Computed values

According to PBE0, CaNb2O6 in P-3 has a magnetic moment of 0.00 μB/formula unit.
At the r²SCAN level, Rb1 Sb1 Se2 Y2 in No. 164 shows a magnetic moment of 0.00 μB/formula unit.
According to r²SCAN, N4 Sc1 Ti4 in No. 13 has a magnetic moment of 0.00 μB/formula unit.
According to r2SCAN+rVV10, KTi9SnSb10 in P6/mmm has a magnetic moment of 0.00 μB/formula unit.